r2SCAN predicts that cubic Ir1 Nb6 Sn1 in Pm-3 has a unit cell volume (8 atoms) of 142.4 Å³.
r2SCAN predicts that VNiB3 in I41/amd has a unit cell volume (Z = 8) of 312.8 Å³.
HSEsol gives tetragonal Cu2 Ta1 Ti3 in P4/mmm (remark: doubtful: this method may have relaxed the cell to another structure than the given one) a unit cell volume of 91.00 Å³ and a number of atoms in the cell of 6.
r2SCAN gives orthorhombic Co1 Nb1 Ni1 Si2 Zr1 in Pmn2<sub>1</sub> a unit cell volume of 167.6 Å³, a number of formula units Z of 2 and a volume per atom of 13.97 Å³.
r2SCAN predicts that tetragonal Ca2 F8 Zr1 in I-42m has a unit cell volume (Z = 2) of 303.4 Å³.
r2SCAN gives monoclinic Mo1 O6 Te1 in Pc a unit cell volume of 196.5 Å³ and a number of atoms in the cell of 16.
PET-OMat-S (machine-learned potential) predicts that tetragonal C2 Ru1 Ta1 in P4/mmm has a unit cell volume (Z = 1) of 42.68 Å³ and a volume per atom of 10.67 Å³.
PET-OMat-S+D3(BJ) (machine-learned potential) predicts that orthorhombic Al1 As4 Ga3 in Amm2 has a unit cell volume (16 atoms) of 366.5 Å³.
MACE-MPA-0 (machine-learned potential) predicts that La2TaNbO8 in P-1 has a unit cell volume of 338.4 Å³, a number of formula units Z of 2 and a volume per atom of 14.10 Å³.
OFR2 gives WC-type TaC a unit cell volume of 22.96 Å³, a number of atoms in the cell of 2 and a volume per atom of 11.48 Å³.
PBEsol predicts that monoclinic Mo1 Si4 Ti3 in Pm has a unit cell volume (Z = 1) of 114.7 Å³.
MACE-MPA-0+D3(BJ) (machine-learned potential) predicts that tetragonal Cl1 H4 In1 Na2 O4 in P4/nmm has a unit cell volume of 323.5 Å³ and a number of atoms in the cell of 24.
PBEsol predicts that ThSi2-type BaGe<sub>2</sub> has a unit cell volume of 325.2 Å³ and a number of atoms in the cell of 12.
LDA predicts that AlB2-type YB<sub>2</sub> has a unit cell volume (3 atoms) of 34.62 Å³ and a volume per atom of 11.54 Å³.
r2SCAN+SOC gives Sc3Zr2N4 in R-3m a unit cell volume (hexagonal axes, Z = 3) of 355.6 Å³.
PBEsol predicts that A15 Ti3Ir in Pm-3n has a unit cell volume (Z = 2) of 121.7 Å³.
SevenNet-0 (machine-learned potential) predicts that ScLuAl2O6 in P4/mmm has a unit cell volume (10 atoms) of 98.59 Å³.
optB88-vdW gives rock-salt HgSe in Fm-3m a unit cell volume of 194.7 Å³ and a number of atoms in the cell of 8.
rVV10 predicts that monoclinic Hf1 S4 Se2 Sn2 in Cm has a unit cell volume (18 atoms) of 446.0 Å³.
rVV10 predicts that C10H16N2O8Pd in P1 has a unit cell volume (37 atoms) of 315.7 Å³ and a volume per atom of 8.533 Å³.
r2SCAN predicts that hexagonal C5 Ta2 W1 Zr2 in P6<sub>3</sub>/mmc has a unit cell volume of 231.6 Å³, a number of atoms in the cell of 20 and a volume per atom of 11.58 Å³.
GFN1-xTB (tight binding) gives Be4Se3O in Amm2 a unit cell volume (Z = 2) of 248.4 Å³.
HSE06 predicts that cubic Br4 Ti1 in Pa-3 has a unit cell volume of 1870 Å³ and a number of formula units Z of 8.
PET-OMAD-S+D3(BJ) (machine-learned potential) gives orthorhombic S1 Se1 Si1 in Ima2 (remark: doubtful: it relaxed to a cell whose proportions differ from the given one's by over 8%) a unit cell volume of 283.7 Å³ and a number of formula units Z of 4.